Computed values

copper hafnium sulfide Cu4HfS4 in P-43m
functional: r2SCAN
net magnetization: 0.0 μB per atom

Ni6BAs2 in P-62m
functional: r2SCAN
volumetric mass density: 8.73 g cm⁻³
cohesive energy: 4.70 eV atom⁻¹
density of states at the Fermi level: 0.25 per eV per atom

ordered GeS0.5Te0.5 in R3m, (0001) biaxial strain, ε = +1.5%
functional: mBJ
hole effective mass (harmonic mean over directions): 0.130 m_0

LuSbTe in P4/nmm
functional: PBEsol
electron-phonon resistivity at 300 K along the direction of highest conductivity: 14.36 micro-ohm cm
maximum-to-minimum directional resistivity ratio: 10.11
square-wire resistivity ρ (w = 8 nm, T = 300 K): 46.9 micro-ohm cm

alpha-germanium telluride in R3m, (0001) biaxial strain, ε = +1.2%
functional: PET-OMAD-S (machine-learned potential)
elastic strain energy: 1.705 meV per atom
mean in-plane stress (negative in compression): 0.858 GPa

Sn2AgSbTe4 in Cmmm
functional: r²SCAN+rVV10
spectral width of the hyperbolic region: 0.00 eV
C* (CIE L*C*h): 2
L* value: 88
CIELAB a*: 0.00
b* (yellowness/blueness): -2
smallest principal plasma frequency ħω_p: 1.61 eV

Ba2SeF2 in P-3m1
functional: r²SCAN+rVV10
volumetric mass density: 5.02 g cm⁻³
formation energy ΔE_cp relative to the most competing phases: 34 meV per atom
cohesive energy: 5.24 eV atom⁻¹

thallium cadmium chloride Tl2CdCl4 in Fd-3m
functional: r²SCAN+rVV10
atomic volume: 33 A^3/atom

Al3Li3Se4S2 in Pna2_1
functional: a learned potential, harmonic, on a structure that the potential relaxed and DFT didn't
lowest zone-center optical phonon frequency (MLIP, imaginary shown as negative): 37 1/cm
ML-potential frequency of the top Gamma-point phonon excluding the LO shift: 486 1/cm
MLIP-predicted frequency of the softest cell-doubling mode (negative for an unstable mode): 19 1/cm
wavenumber of the largest imaginary mode from a machine-learned force field (written as negative, 0 if absent): 0 1/cm
highest phonon frequency from a machine-learned interatomic potential: 495 1/cm
MLIP-predicted mean phonon wavenumber: 255 1/cm

thorium platinum silicide ThPtSi in I4_1md
functional: r²SCAN+rVV10
volumetric mass density: 11.91 g cm⁻³
cohesive energy: 7.04 eV atom⁻¹
density of states at the Fermi level: 0.70 per eV per atom

InP (indium phosphide)
functional: PBEsol
lattice thermal conductivity (κ_xx + κ_yy + κ_zz)/3 at 300 K: 67.84 W/m-K
orientation-averaged phonon thermal conductivity at 300 K for isotopically pure material: 68.60 W/m-K
expt.: thermal conductivity = 70 W/(m K) (zincblende, 298 K)

PbSb2O6-type CaSb2O6 in P-31m
functional: a fit to the RPA's screening (on r²SCAN's bands)
inverse screening length: 1.43 Å⁻¹

cesium cobalt oxide Cs2Co2O5 in P-3c1
functional: r2SCAN
atomic volume: 24 A^3/atom

NaInSnTe4 in I-4
functional: r²SCAN+rVV10
atomic volume: 37 A^3/atom

ZnAl2S4 (zinc thioaluminate), sheet, parallel-stacked bilayer with S directly above non-interfacial S
functional: PBE+D3(BJ)
DOS within ~0.2 eV of E_F: 0.114 states/eV per atom
binding energy per unit area between the two layers: 0.698 J m-2

ordered RbBr0.75Cl0.25 in Pm-3m
functional: PBEsol
average electron effective mass: 0.38 m_0

Y2VO8P in I-4m2
functional: r2SCAN
atomic volume: 13 A^3/atom

actinium bismuth telluride Ac3BiTe6 in R-3c
functional: HSE06
calculated minimum direct band gap: 1.53 eV

BaOHF in Pmn2_1
functional: r2SCAN
net magnetization: 0.0 μB per atom

gallium niobium bromide Ga2Nb3Br9 in C2/m
functional: HSE06
calculated E_g: 1.3 eV

Ru8B7P in Pmm2
functional: r2SCAN
atomic volume: 10 A^3/atom

ordered Ge0.25Si0.75 in Fmm2
functional: PET-OMAD-S (machine-learned potential)
atomic volume: 22 A^3/atom

zinc-blende boron arsenide
functional: GFN1-xTB (tight binding)
average electron effective mass: 0.35 m_0

mercury tungsten fluoride Hg3WF6 in P-31m
functional: r²SCAN, from the optical spectrum
conduction-electron plasma energy: 2.20 eV

lithium cerium arsenide Li2CeAs2 in P-3m1
functional: r2SCAN
volumetric mass density: 4.68 g cm⁻³
formation energy ΔE_cp relative to the most competing phases: 11 meV per atom
cohesive energy: 3.72 eV atom⁻¹

gallium aluminum nitride GaAl2N3 in I4/mmm
functional: revTPSS
hole effective mass (harmonic mean over directions): 0.726 m_0

perovskite CoCaH3
functional: r2SCAN
calculated E_g: 2.0 eV

K2PdSb2 in Cmcm
functional: r²SCAN+rVV10
frequency of the highest optical mode at q = 0 neglecting LO–TO splitting: 231 1/cm

beta-silicon nitride in P6_3/m, neutral interstitial H atom, 42-site supercell, μ_Si at the Si-rich limit
functional: optB88-vdW
remark: doubtful: it includes the strain energy of another functional's geometry
E_f: 3.9 eV

PdF2 (palladium(II) fluoride) in Immm
functional: r2SCAN
shear modulus of elasticity: 20.1 GPa
elastic modulus: 55 GPa

gold indium oxide AuInO2 in R-3m
functional: vdW-DF-cx
heat of formation: -1.0 eV atom⁻¹

orthorhombic perovskite sodium iron trifluoride
functional: a study of an altermagnet's splitting in HSE06 (with r²SCAN+U's k-mesh correction)
HSE06-calculated average altermagnetic (AM) splitting of opposite-spin bands: 0.002 eV